BAl2P2As (I-4m2)
functional: LDA
lowest optical phonon at the zone centre (negative if imaginary): 94.62 cm⁻¹

Ba3In2Sn2 (P4_2/mnm)
functional: r²SCAN
volume: 39.5 Å³ per atom

Ag2Cd5In4Se12 (P21)
functional: r2SCAN+rVV10
density: 5.48 g/cm³
energy above competing phases: 29 meV/atom
cohesive energy: 3.05 eV/atom

YRh2 (Fd-3m)
functional: GGA-PBE
density of states within about 0.2 eV of the Fermi level: 0.595 states/eV per atom

cubic dilithium sulfide
functional: GGA-PBEsol
longitudinal speed of sound in a polycrystal: 7.203 km/s
transverse speed of sound in a polycrystal: 4.467 km/s
elastic Debye temperature: 593.7 K

V2BO4 (Fd-3m)
functional: GGA-PBE
density: 5.05 g/cm³
energy above competing phases: 70 meV/atom
cohesive energy: 6.39 eV/atom
states at Fermi level: 0.52 per eV per atom

ordered Cs0.5Na0.5H (Cmce)
functional: r²SCAN
formation energy: -0.24 eV per atom

InGaAl2N4 (I-4)
functional: PET-OMat-S (machine-learned potential)
mean lattice thermal conductivity at 300 K: 50.28 W/(m K)
lattice thermal conductivity across the c axis at 300 K: 52.48 W/(m K)
lattice thermal conductivity along the c axis at 300 K: 45.86 W/(m K)
mean lattice thermal conductivity at 300 K with a single isotope of each element: 51.34 W/(m K)

ordered ZnS0.5Se0.5 (P-4m2), -2% biaxial strain in the (001) plane
functional: r2SCANh
calculated band gap: 2.90 eV

MnP-type iron(III) phosphide
functional: GGA-PBE
magnetic moment: 0.00 μB per atom

Ba2PdZn (Amm2)
functional: GGA-PBE
volume: 34.6 Å³ per atom

TiMnBe (Cmcm)
functional: GGA-PBE
volume: 11.8 Å³ per atom

Ti3NbN4 (P4/mmm)
functional: GGA-PBE
remark: doubtful: it includes the strain energy of another functional's geometry
formation energy: -1.55 eV per atom

InGaNAs (P3m1)
functional: GGA-PBEsol
volume: 18.6 Å³ per atom

PbBi2O3(TeO3) (Cmc21)
functional: r²SCAN
energy above competing phases: 21 meV/atom

Mn3GeS4 (Pm-3m)
functional: HSE
calculated least direct gap: 0.33 eV

zinc-blende Si0.5Ge0.5, +1% biaxial strain in the (001) plane
functional: GLLB-SC
electron effective mass: 0.28 electron masses

Nb3W2Si3 (P6_3/mcm)
functional: optB88-vdW
calculated band gap: 0.00 eV

Fr5Zr2Br2F11 (I4/mmm)
functional: HSE
calculated band gap: 5.17 eV

AcHCl2 (P6_3/mmc)
functional: rev-vdW-DF2
exfoliation energy: 11.2 meV/Å²

NaInF4 (P2/c)
functional: HSE
calculated band gap: 6.79 eV

LuCI (C2/m)
functional: r2SCAN+rVV10
least plasma energy over polarisations: 0.74 eV
share of sunlight that a flat surface absorbs: 61 %
plasmonic quality −ε1/ε2 at 633 nm: 0.00
reflectance at 633 nm: 34 %

NaTlPbO2 (C2/m)
functional: r2SCAN+rVV10
formation energy: -1.20 eV per atom

AlB2-type yttrium diboride, -0.75% biaxial strain in the (10-10) plane
functional: PET-MAD-S 1.6 (machine-learned potential)
lowest optical phonon at the zone centre (negative if imaginary): 328.9 cm⁻¹

anti-CdI2-type dititanium monoxide
functional: r²SCAN
volume: 12.1 Å³ per atom

fluorite-type PtGa2, -1% biaxial strain in the (110) plane
functional: PET-OMAD-S (machine-learned potential)
energy relative to the unstrained cell: 1.597 meV/atom
mean in-plane stress, positive in tension: -1.498 GPa

Sc3OsC4 (Immm)
functional: GGA-PBE
shear modulus: 118.6 GPa
Young's modulus: 295 GPa

HfO2: the (−111) surface of monoclinic HfO2 with 1 O and 4 H added, structure 195c1b
functional: PBEsol
energy from the start: -1.31 eV

V2MoB6 (R-3m)
functional: GGA-PBEsol
transverse speed of sound in a polycrystal: 6.034 km/s
elastic Debye temperature: 991.8 K

Li2Cd3PbBi4 (P4/mmm)
functional: r²SCAN
width of the hyperbolic range of photon energy: 0.00 eV
chroma C*: 1
lightness L*: 95
redness a*: -1
yellowness b*: 1
least plasma energy over polarisations: 5.43 eV

AgInS2 (R-3m)
functional: HSE06 with spin-orbit coupling
calculated band gap: 0.85 eV
lab value: AgInS2 (tetragonal chalcopyrite, I-42d): band gap = 1.87 eV

MgCuSb (Pnma)
functional: r²SCAN
formation energy: -0.25 eV per atom